DFT results

Within DFT (LDA), hexagonal ScFeSi (space group P$\bar{6}$2m) (remark: doubtful) is found to have a formation energy per atom of -0.75 eV per atom.
MnNi2Ga2 (space group P-3m1) was studied in r2SCAN+SOC, where its net spin magnetization equals 0.68 T.
melt-quenched amorphous 71SiO$_{2}$·23.9B$_{2}$O$_{3}$·5.2Al$_{2}$O$_{3}$ was studied in r2SCAN with HSE06's shift (remark: a learned potential made the glass), where its calculated optical gap E$_{opt}$ from Tauc extrapolation equals 7.816 eV and its refractive index at 633 nm equals 1.490.
tetragonal ScCrRh$_{2}$ (space group P4/mmm) was studied in DFT (r2SCAN), where its asymmetry parameter of the electric field gradient at Rh equals 0.45.
Within DFT (r2SCAN), orthorhombic Sc$_{2}$Ni$_{2}$Cu (space group Immm) is found to have a bare conduction-electron plasma energy E$_{p}$ of 3.60 eV, a lowest bare plasma energy over all polarisations of 2.69 eV, a lowest plasmon energy of 13.21 eV, a solar absorptance α$_{s}$ (opaque) of 40 %, a T$_{vis}$ of a 10 nm film of 23 % and a hyperbolic bandwidth of 0.00 eV.
Within r2SCAN with HSE06 band edges, interstitial H in monoclinic CaV$_{2}$O$_{6}$ (calcium metavanadate) (space group C2/m) is found to have a PL band width W(300 K) for hole capture by the 0 state of 0.69 eV.
hexagonal VCoIr (space group P6$_{3}$/mmc) was studied in DFT (r2SCAN), where its mean local plus induced spin moment per V atom equals 0.56 μ_B and its mean local plus induced spin moment per Co atom equals 1.13 μ_B.
Within DFT (PBEsol), Li6PO5Cl (space group F-43m) is found to have a lowest zone-center optical phonon frequency (negative if imaginary) of -91.21 cm-1, an average high-frequency dielectric constant of 2.759, an orientationally averaged refractive index in the long-wavelength limit of 1.661 and a birefringence (n$_{e}$ − n$_{o}$) of 0.000.
Pb(SH)2 (space group Pm) was studied in r2SCAN+SOC, where its SOC-induced valence-band spin splitting equals 75 meV, its spin-splitting parameter α of the valence band equals 1.2 eV Å and its spin-orbit-induced spin splitting in the conduction band equals 610 meV.
Within r2SCAN+SOC, monoclinic C$_{4}$H$_{18}$B$_{2}$P$_{2}$ (space group P2$_{1}$/c) is found to have a SOC-induced valence-band spin splitting of 0.00 meV, a spin-splitting parameter α of the valence band of 0.00 eV Å, a spin-orbit-induced spin splitting in the conduction band of 0.00 meV and a linear spin-splitting coefficient of the conduction band of 0.00 eV Å.
Within r2SCAN+rVV10, La$_{2}$Zr$_{2}$O$_{7}$(110) (Fd$\bar{3}$m) with a ZrS$_{3}$(001) (P2$_{1}$/m) overlayer is found to have a work of separation of 0.301 J m⁻², a shortest distance across the interface of 3.07 Å and a potential step due to the interface dipole of -0.0939 eV.
amorphous Cu54Ti34Fe12 was studied in DFT (r2SCAN) (remark: a learned potential made the glass), where its mass density (ρ) equals 7.059 g/cm3, its average CN equals 12.25, its bond length averaged over all bonds equals 2.669 Å and its per-atom formation energy equals 0.022 eV per atom.
BaSrS2O8 (space group R-3) (on the lattice of BaSrSe2O8) was studied in DFT (PBEsol), where its lowest zone-center optical phonon frequency (negative if imaginary) equals 37.25 cm-1, its average high-frequency dielectric constant equals 2.651, its orientationally averaged refractive index in the long-wavelength limit equals 1.628 and its birefringence (n$_{e}$ − n$_{o}$) equals -0.030.
Within r2SCAN+U, Ba2MgPuO6 (space group Fm-3m) is found to have a number of electrons in occupied 2p states per O atom of 4.9 and an occupied O 2p band centre relative to the VBM of -2.48 eV.
Holes in BaTiGe2O7 (space group C2) was studied in HSE06+SOC, where its absolute Seebeck coefficient S(T = 600 K) at doping level N = 1e+18 cm⁻³ equals 742 uV/K, its absolute Seebeck coefficient S(T = 600 K) at doping level N = 1e+19 cm⁻³ equals 544 uV/K, its absolute Seebeck coefficient S(T = 600 K) at doping level N = 1e+20 cm⁻³ equals 348 uV/K and its absolute Seebeck coefficient S(T = 600 K) at doping level N = 1e+21 cm⁻³ equals 171 uV/K.
Within r2SCAN+rVV10, monoclinic CuOsCl$_{6}$ (space group C2/m) is found to have a conduction-band effective mass of 3.00 m_0.
Within r2SCAN+rVV10, cubic Rb$_{3}$AsS$_{3}$ (space group P2$_{1}$3) is found to have an EFG tensor eigenvalue V$_{zz}$ for As of -18.5 ×10²¹ V/m², an asymmetry parameter of the electric field gradient at As of 0.00, an As NQCC (absolute value) of 139 MHz, a highest As NQR frequency of 69.7 MHz, an EFG tensor eigenvalue V$_{zz}$ for S of 17.2 ×10²¹ V/m² and an asymmetry parameter of the electric field gradient at S of 0.10.
tetragonal RhPt$_{5}$Al$_{4}$ (space group P4/mmm) was studied in DFT (PBEsol) (remark: without LO-TO splitting), where its top zone-centre optical mode equals 352 cm-1.
Sr2Ru2Rh3B4 (space group Fmmm) was studied in DFT (r2SCAN), where its bulk modulus K equals 152 GPa.
Within r2SCAN+SOC, cubic Mg$_{2}$Ni$_{6}$B (space group Fm$\bar{3}$m) is found to have a Ni orbital magnetic moment (spin quantization axis along a) of 0.008 μ_B.
Within GW (G0W0@r2SCAN), tetragonal Pb$_{3}$GeSe$_{4}$ (space group I4/mmm) (using the Pb$_{3}$SnSe$_{4}$ cell parameters) is found to have a calculated bandgap energy of 0.82 eV.
tetragonal Sc$_{2}$RhGa (space group P4/mmm) was studied in DFT (r2SCAN), where its EFG tensor eigenvalue V$_{zz}$ for Ga equals -0.14 ×10²¹ V/m², its asymmetry parameter of the electric field gradient at Ga equals 0.00, its Ga NQCC (absolute value) equals 0.570 MHz and its highest Ga NQR frequency equals 0.285 MHz.
Within DFT (PBEsol), tetragonal MgAu$_{6}$ (space group P4/mmm) is found to have a DOS near E$_{F}$ (about ±0.4 eV) of 0.281 states/eV per atom.
A Si substitutional on Ga in tetragonal AgGa$_{2}$AsSe$_{2}$ (space group I$\bar{4}$m2) (growth conditions most conducive to defect formation) was studied in r2SCAN+rVV10 with HSE06 band edges, where its midgap formation energy equals 0.53 eV.
CaAu2ZnAl (space group I-4m2) was studied in DFT (r2SCAN), where its DOS(E$_{F}$) equals 0.46 per eV per atom.
zinc-blende ZnS was studied in r2SCAN with HSE06 band edges, where its p-type pinning energy E$_{pin}$(p) − E$_{VBM}$ equals -0.36 eV and its n-type doping limit below the CBM equals 0.12 eV.
Within r2SCAN+U, monoclinic Sr$_{2}$DyPuO$_{6}$ (space group P2$_{1}$/c) is found to have a cell volume per atom of 15.2 Å³ per atom.
Electrons as charge carriers in orthorhombic ordered Ba$_{0.75}$Ca$_{0.25}$O (space group Amm2) was studied in HSE06+SOC, where its (PF/τ)_max (300 K) equals 7.8 ×10¹⁰ W/(m K² s), its (PF/τ)_max (600 K) equals 27 ×10¹⁰ W/(m K² s) and its (PF/τ)_max (900 K) equals 53 ×10¹⁰ W/(m K² s).
orthorhombic Ag$_{2}$CrO$_{4}$ (silver chromate) (space group Pnma) was studied in DFT (r2SCAN), where its shortest Cr–O bond length equals 1.65 Å and its shortest Ag–O bond length equals 2.27 Å.
Within r2SCAN+rVV10, SrHgGeS4 (space group Ama2) is found to have an E_above_hull of 0.0 meV per atom, a cohesive energy per atom of 3.73 eV per atom, a calculated density of 4.75 g/cm3 and a formation energy E$_{f}$ calculated with spin–orbit coupling (SOC) of -1.013 eV per atom.
tetragonal La$_{5}$GaSn$_{2}$ (space group I4/mcm) was studied in DFT (r2SCAN), where its calculated density equals 6.38 g/cm3.
Within DFT (r2SCAN), rhombohedral CaMg$_{2}$TeO$_{6}$ (space group R3) is found to have a c$_{V}$(298 K) of 0.590 kJ/(kg K).